First-principles data

| compound | symmetry | theory | strongest infrared line [cm-1] | strongest infrared line's intensity [km/mol] | total infrared intensity [km/mol] | highest polar longitudinal frequency [cm-1] |
|---|---|---|---|---|---|---|
| CdMgTe₂ | P3m1 | r²SCAN+rVV10 and r²SCAN | 243 | 334 | 763 | 277 |
| AlGa₂Te₃ | C2/m | r²SCAN+rVV10 and r²SCAN | 262 | 210 | 870 | 373 |
| Cs2Pd3S4 | Fmmm | r²SCAN+rVV10 and r²SCAN | 297 | 187 | 628 | 315 |
| Na3CoO3 | P-1 | r²SCAN+U and HSE06 | 617 | 766 | 2566 | 736 |